1. CdMoF6 (R-3), -1.6% biaxial strain in the (0001) plane: PBEsol0 net magnetization 0.25 Bohr magnetons per atom
2. ZnNi2SbO6 (R3): r2SCAN+U net magnetization 0.30 Bohr magnetons per atom
3. chalcopyrite CuAlS2 (I-42d): DFT-r2SCAN net magnetization 0.00 Bohr magnetons per atom
4. Hf2VIn (P4/mmm): DFT-r2SCAN net magnetization 0.42 Bohr magnetons per atom